Computed values

When Cr3 F9 K1 (space group Amm2) is calculated with r²SCAN+U, the saturation magnetisation μ_0M_s is 0.62 T and the electron spin polarisation at εF is 100 %.
We ran r2SCAN meta-GGA on K3NaSe2 (space group P-4m2) and found that its average electron effective mass is 0.32 m0.
We ran r2SCAN meta-GGA on Al2 Cr1 Pt9 (space group P4/mmm) and found that its 3d-projected local density of states at the Fermi level per eV per chromium atom is 2.11, its 5d-projected local density of states at the Fermi level per eV per platinum atom is 0.89 and its 3p-projected local density of states at the Fermi level per eV per aluminum atom is 0.11.
When RhIr2Al8 (space group Immm) is calculated with r2SCAN meta-GGA, the λ_dip (reflectance) is 510 nm and the dip reflectivity R_dip is 41 %.
We ran r²SCAN+rVV10 on a (100) slab of B2 Co1 Ir1 Sr1 (space group I-4m2) (t_film = 5.6 Å) and found that its DOS near EF (about ±0.2 eV) is 0.534 states/eV per atom.
When Ta1 Ti2 Zn1 (space group P4/mmm) is calculated with r2SCAN meta-GGA, the unscreened plasma frequency is 4.59 eV, the root-mean-square Fermi velocity is 3.49 ×10⁵ m/s, the ρ0λ product is 9.15 ×10⁻¹⁶ Ω m², the min. plasma freq. is 3.24 eV, the maximum Drude plasma frequency is 5.14 eV and the ρ0λ along the best axis is 7.29 ×10⁻¹⁶ Ω m².
We ran HSE06 hybrid DFT on Ba2ZnUO6 (space group Fm-3m) and found that its calculated smallest direct gap is 3.62 eV, its calculated band-gap energy (incl. SOC) is 3.27 eV and its calculated minimum direct band gap with spin-orbit coupling is 3.28 eV.
We ran r²SCAN+U on In2 Mn1 O6 Ti1 (space group R3) (absolute temperature 300 K) and found that its 50% thermal conductivity accumulation frequency is 60 1/cm and its 90% thermal conductivity accumulation frequency is 131 1/cm.
We ran r2SCAN meta-GGA on MnPaTeS2 (space group P21/m) and found that its b-axis hole effective mass is 1.9 m0 and its effective hole mass along the crystallographic c axis is 2.1 m0.
When Fe3 Hf2 Ir1 (space group R-3m) is calculated with r2SCAN meta-GGA, the bulk modulus is 180 GPa.
We ran r²SCAN+rVV10 on As2 Hg1 K2 Rb2 (space group R-3m) and found that its Bader partial charge averaged over Rb sites is 0.73 e, its Bader partial charge averaged over K sites is 0.75 e, its Bader partial charge averaged over Hg sites is -0.38 e and its Bader partial charge averaged over As sites is -1.30 e.
We ran r2SCAN meta-GGA on B2 Nb2 V1 (space group P4/mbm) and found that its distance between nearest boron atoms is 1.84 Å, its distance between the nearest niobium and boron atoms is 2.42 Å and its distance between the nearest vanadium and boron atoms is 2.44 Å.
We ran HSE06 hybrid DFT on Cd2 Mg1 O5 Zn2 (space group Cm) and found that its calculated bandgap energy is 1.94 eV.
When a neutral Te vacancy in VPt2Se4Te2 (space group C2/m) (27-atom cell) is calculated with r²SCAN+D3(BJ)-ATM, the DOS near EF (about ±0.4 eV) is 0.429 states/eV per atom, the spin polarisation in the vicinity of the Fermi level is 35.00 %, the cell spin magnetic moment is 5.011 Bohr magnetons and the largest local spin magnetic moment μ_spin is 1.805 Bohr magnetons.
We ran PBE0 on a S-for-O substitution in monoclinic hafnium oxide (space group P2_1/c) (remark: the host may rearrange around S_O(+6); S_O(+6) may not be converged) and found that its ε(6+/4+) − Ev is 1.39 eV.
We ran r2SCAN meta-GGA on HfFe4Si2 (space group Pnnm) and found that its G-modulus is 82.8 GPa, its E is 213 GPa, its ν is 0.29, its crystal density is 8.37 g/cm3, its inverse volume compressibility is 164 GPa and its AU is 1.9.